Computed values

Task: estimate the r2SCAN meta-GGA result for kiddcreekite (Cu6SnWS8) (at T = 300 K).
Answer: median free path (heat carriers) 180 nm, median speed (heat carriers) 1.9 km/s and median lifetime (heat carriers) 68 ps

Q: What does r2SCAN meta-GGA give for Cu2InBSe4 in I-4, No. 82 (at T = 600 K)?
A: The median free path (heat carriers) is 33 nm, the median speed (heat carriers) is 2.2 km/s and the median lifetime (heat carriers) is 14 ps.

Q: What does r2SCAN+rVV10 give for tetragonal TlInSe2 (at T = 300 K)?
A: The median free path (heat carriers) is 4.1 nm, the median speed (heat carriers) is 1.4 km/s and the median lifetime (heat carriers) is 2.4 ps.

Task: estimate the r2SCAN meta-GGA result for half-Heusler NbIrSn (at T = 300 K).
Answer: median free path (heat carriers) 78 nm, median speed (heat carriers) 2.5 km/s and median lifetime (heat carriers) 26 ps